Computed values

r²SCAN run on Zr2FeCo (P4/mmm) finished: conventional cell volume = 65.60 Å³, number of formula units Z = 1
r²SCAN run on pyrochlore Sn₂Ta₂O₇ finished: conventional cell volume = 1201 Å³, number of formula units Z = 8, volume per atom = 13.65 Å³
r²SCAN run on Hf₄Pt₄ZnCd₃ (P-1, #2) finished: conventional cell volume (12 atoms) = 218.5 Å³
r²SCAN+rVV10 run on pyrite-type MgSe₂ finished: conventional cell volume = 267.4 Å³, number of atoms in the cell = 12
r²SCAN run on Pd₂Zn₅ (C2/c, #15) finished: conventional cell volume (28 atoms) = 392.8 Å³
r²SCAN run on Mg5Cu4Zn (P4/mmm) finished: conventional cell volume = 155.3 Å³, number of formula units Z = 1, volume per atom = 15.53 Å³
PET-MAD-S 1.6 (machine-learned potential) run on chalcopyrite AgAlSe2 (I-42d) finished: conventional cell volume (16 atoms) = 393.5 Å³
rigid-ion Morse (force field) run on Ruddlesden-Popper dibarium stannate (I4/mmm, #139) finished: conventional cell volume (14 atoms) = 229.1 Å³
PBE run on Na₄Ag₄Se₂TeS (I4mm, #107) finished: conventional cell volume = 546.3 Å³, number of formula units Z = 2, volume per atom = 22.76 Å³
r²SCAN+SOC run on AlIn3P3Sb (Pm) finished: conventional cell volume (8 atoms) = 210.8 Å³
r²SCAN run on Pd2Si3 (P63/mmc) finished: conventional cell volume (10 atoms) = 157.4 Å³
rVV10 run on In₂Ga₂Te₅S (Cm, #8) finished: conventional cell volume (20 atoms) = 636.1 Å³, volume per atom = 31.81 Å³
HSE06 run on Ba₅Bi₃O (I4/mcm, #140) finished: conventional cell volume = 1406 Å³, number of formula units Z = 4
r²SCAN run on Ti6VMn2 (C2/m) finished: conventional cell volume (Z = 2) = 285.3 Å³
r²SCAN+rVV10 run on Cs₃Na₃MgI₈ (R-3m, #166) finished: conventional cell volume (hexagonal axes, 45 atoms) = 1969 Å³
PBEsol run on Y₆BiO₁₂ (R-3, #148) finished: conventional cell volume (hexagonal axes, 57 atoms) = 782.2 Å³
AM05 run on fcc elemental gallium finished: conventional cell volume = 70.23 Å³, number of atoms in the cell = 4, volume per atom = 17.56 Å³
PBEsol run on NiInSn (Cm, #8) finished: conventional cell volume (18 atoms) = 348.3 Å³
rev-vdW-DF2 run on indium mononitride (InN) finished: conventional cell volume (Z = 2) = 64.62 Å³
PBE+U run on Gd₂Co₉C₆ (P6/mmm, #191) finished: conventional cell volume (17 atoms) = 179.5 Å³
PBEsol run on Al4Sb3As (P-43m) finished: conventional cell volume = 220.0 Å³, number of formula units Z = 1, volume per atom = 27.50 Å³
RPBE run on dipotassium sulfate (K₂SO₄) (Pnma, #62) finished: conventional cell volume (28 atoms) = 504.6 Å³
MACE-MPA-0 (machine-learned potential) run on HgTiCO (P3m1, #156) finished: conventional cell volume = 60.50 Å³, number of atoms in the cell = 4, volume per atom = 15.12 Å³
r²SCAN run on YMnC₂ (Cmcm, #63) finished: conventional cell volume (Z = 4) = 194.1 Å³, volume per atom = 12.13 Å³